DFT results

tetragonal AsLa2Rh4Sn3 (No. 115) | DFT (r2SCAN) | incompressibility 122 GPa
orthorhombic ClO3SeSm (No. 62), Hf substituting for Sm (Hf_Sm) | r2SCAN with HSE06 band edges (remark: further charges may be stable) | ZPL (h⁺ capture at q = -1) 3.87 eV | Franck-Condon shift d_FC for capture of a hole by a center of charge -1 1.26 eV | average phonon energy for hole capture in charge state -1 58 meV | classical NMP hole-capture barrier (initial charge state -1) 1.34 eV | vertical emission energy for radiative hole capture by the -1 state 2.60 eV | emission linewidth at 300 K for hole capture by the -1 charge state 0.71 eV
trigonal BaO6Os2 (No. 162) | DFT (r2SCAN) | mean atomic spin moment of osmium including its induced spin density 2.25 Bohr magnetons
tetragonal Au4CuMg3 (No. 123) | DFT (r2SCAN) (remark: metallic, and in good metals electrons carry most of the heat) | ratio of bulk to shear moduli (K/G) 3.30 | longitudinal wave speed c_L 3.56 km/s | shear sound velocity 1.65 km/s | mean acoustic wave velocity 1.86 km/s | θ_Debye 217 K | minimum phonon thermal conductivity 0.59 W/(m K)